Simulation summary

According to r2SCAN+U+rVV10 shifted to the HSE06 gap, ZnFeI4 (space group I-4) has a static refractive index n(0) of 2.06, an electronic dielectric constant of 4.26, an index of refraction at 589 nm of 2.15, a long-wavelength Δn of 0.009, a Δn(589 nm) of 0.006 and an Abbe number of 17. According to r2SCAN shifted to the HSE06 gap, Ca5MnS6 (space group C2/m) has a static refractive index n(0) of 2.16, an electronic dielectric constant of 4.68, an index of refraction at 589 nm of 2.24, a long-wavelength Δn of 0.002, a Δn(589 nm) of 0.003 and an Abbe number of 21. According to r2SCAN shifted to the HSE06 gap, SrMgP3O2N5 (space group P21/c) has a static refractive index n(0) of 1.87, an electronic dielectric constant of 3.49, an index of refraction at 589 nm of 1.89, a long-wavelength Δn of 0.025, a Δn(589 nm) of 0.028 and an Abbe number of 53. According to r2SCAN shifted to the HSE06 gap, Ba7Ti2Nb4O21 (space group R-3m) has a static refractive index n(0) of 2.15, an electronic dielectric constant of 4.62, an index of refraction at 589 nm of 2.21, a long-wavelength Δn of 0.102, a Δn(589 nm) of 0.113 and an Abbe number of 26. According to r2SCAN shifted to the HSE06 gap, CaPmReN4 (space group P2_1/m) has a static refractive index n(0) of 2.26, an electronic dielectric constant of 5.12, an index of refraction at 589 nm of 2.37, a long-wavelength Δn of 0.088, a Δn(589 nm) of 0.104 and an Abbe number of 15. At the r2SCAN+rVV10 shifted to the HSE06 gap level, C17H14ClNO2 (space group P-1) shows a static refractive index n(0) of 1.85, an electronic dielectric constant of 3.41, an index of refraction at 589 nm of 1.93, a long-wavelength Δn of 0.541, a Δn(589 nm) of 0.673 and an Abbe number of 12. At the r2SCAN shifted to the HSE06 gap+SOC level, Rb2PoBr2Cl4 (space group I4/m) shows a static refractive index n(0) of 2.01, an electronic dielectric constant of 4.04, an index of refraction at 589 nm of 2.17, a long-wavelength Δn of 0.158, a Δn(589 nm) of 0.259 and an Abbe number of 5.9. At the r2SCAN+rVV10 shifted to the HSE06 gap level, HgC12N6H8Br2 (space group P-1) shows a static refractive index n(0) of 1.92, an electronic dielectric constant of 3.69, an index of refraction at 589 nm of 2.01, a long-wavelength Δn of 0.392, a Δn(589 nm) of 0.450 and a direct absorption onset at α = 1 μm⁻¹ of 2.58 eV. According to r2SCAN+rVV10 shifted to the HSE06 gap, Cd4ZnTe5 (space group R3m) has a static refractive index n(0) of 2.69, an electronic dielectric constant of 7.25, an index of refraction at 589 nm of 3.00, a long-wavelength Δn of 0.013, a Δn(589 nm) of 0.041 and a direct absorption onset at α = 1 μm⁻¹ of 1.65 eV. According to r2SCAN+rVV10 shifted to the HSE06 gap, C12H16N2O4S (space group C2) has a static refractive index n(0) of 1.69, an electronic dielectric constant of 2.87, an index of refraction at 589 nm of 1.72, a long-wavelength Δn of 0.216, a Δn(589 nm) of 0.239 and an Abbe number of 31. According to r2SCAN+U shifted to the HSE06 gap, ilmenite nickel(II) titanate has a static refractive index n(0) of 2.24, an electronic dielectric constant of 5.04, an index of refraction at 589 nm of 2.32, a long-wavelength Δn of 0.124, a Δn(589 nm) of 0.137 and an Abbe number of 22. According to r2SCAN shifted to the HSE06 gap, Sr2SeF2 (space group I4/mmm) has a static refractive index n(0) of 1.93, an electronic dielectric constant of 3.72, an index of refraction at 589 nm of 1.99, a long-wavelength Δn of 0.085, a Δn(589 nm) of 0.107 and an Abbe number of 22. According to r2SCAN shifted to the HSE06 gap, Mg2VSbO6 (space group R3) has a static refractive index n(0) of 1.89, an electronic dielectric constant of 3.57, an index of refraction at 589 nm of 1.92, a long-wavelength Δn of 0.013, a Δn(589 nm) of 0.014 and an Abbe number of 33. At the r2SCAN+rVV10 shifted to the HSE06 gap level, C32H20Co2N2O8 (space group C2/m) shows a static refractive index n(0) of 1.87, an electronic dielectric constant of 3.50, an index of refraction at 589 nm of 1.95, a long-wavelength Δn of 0.368, a Δn(589 nm) of 0.465 and an Abbe number of 10. At the r2SCAN+rVV10 shifted to the HSE06 gap level, Rb3YAc2S6 (space group C2/m) shows a static refractive index n(0) of 2.08, an electronic dielectric constant of 4.33, an index of refraction at 589 nm of 2.17, a long-wavelength Δn of 0.083, a Δn(589 nm) of 0.102 and an Abbe number of 17. At the r2SCAN+rVV10 shifted to the HSE06 gap level, KLiPb2Br6 (space group R3) shows a static refractive index n(0) of 2.03, an electronic dielectric constant of 4.14, an index of refraction at 589 nm of 2.13, a long-wavelength Δn of 0.017, a Δn(589 nm) of 0.018 and an Abbe number of 14.